DFT results

* rhombohedral GaPdSrZn (space group R3m): r2SCAN meta-GGA fraction of daylight transmitted by a 10-nm-thick film 48 %, hyperbolic bandwidth 0.12 eV, mean interband ε″ (800–2500 nm) 31
* monoclinic S<sub>4</sub>Sc<sub>3</sub>Zr (space group P2/c): r2SCAN meta-GGA fraction of daylight transmitted by a 10-nm-thick film 62 %, hyperbolic bandwidth 0.00 eV, mean interband ε″ (800–2500 nm) 29
* RaGdMn2O5 (space group P4/mmm): r2SCAN+U fraction of daylight transmitted by a 10-nm-thick film 93 %, hyperbolic bandwidth 1.03 eV, mean interband ε″ (800–2500 nm) 0.07
* orthorhombic Ag<sub>3</sub>F<sub>2</sub>Se (space group Immm): r2SCAN meta-GGA fraction of daylight transmitted by a 10-nm-thick film 70 %, hyperbolic bandwidth 1.66 eV, mean interband ε″ (800–2500 nm) 2.5
* tetragonal Ag<sub>3</sub>AuSr<sub>2</sub>Zn<sub>4</sub> (space group P-4m2): r2SCAN meta-GGA fraction of daylight transmitted by a 10-nm-thick film 33 %, hyperbolic bandwidth 0.00 eV, mean interband ε″ (800–2500 nm) 35
* monoclinic ClH<sub>6</sub>N<sub>2</sub>Zn (space group C2/c): r2SCAN+rVV10 fraction of daylight transmitted by a 10-nm-thick film 97 %, hyperbolic bandwidth 1.36 eV, mean interband ε″ (800–2500 nm) 0.00
* hexagonal Ca<sub>2</sub>Ga (space group P-62m): r2SCAN meta-GGA fraction of daylight transmitted by a 10-nm-thick film 45 %, hyperbolic bandwidth 0.22 eV, mean interband ε″ (800–2500 nm) 29
* RbLiTlSe2 (space group C2/m): r2SCAN+rVV10 fraction of daylight transmitted by a 10-nm-thick film 84 %, hyperbolic bandwidth 1.66 eV, mean interband ε″ (800–2500 nm) 0.01
* hexagonal Sr (strontium) (space group P6<sub>3</sub>/mmc): r2SCAN meta-GGA fraction of daylight transmitted by a 10-nm-thick film 55 %, hyperbolic bandwidth 0.00 eV, mean interband ε″ (800–2500 nm) 27
* tetragonal O<sub>4</sub>Pt<sub>2</sub>Sr (space group I4<sub>1</sub>/a): r2SCAN meta-GGA fraction of daylight transmitted by a 10-nm-thick film 92 %, hyperbolic bandwidth 0.07 eV, mean interband ε″ (800–2500 nm) 16
* hexagonal AuGeSr (space group P6<sub>3</sub>/mmc): r2SCAN meta-GGA fraction of daylight transmitted by a 10-nm-thick film 36 %, hyperbolic bandwidth 0.24 eV, mean interband ε″ (800–2500 nm) 9.6
* hexagonal C<sub>2</sub>Sc<sub>4</sub>SiSn (space group P-6m2): r2SCAN meta-GGA fraction of daylight transmitted by a 10-nm-thick film 31 %, hyperbolic bandwidth 0.35 eV, mean interband ε″ (800–2500 nm) 11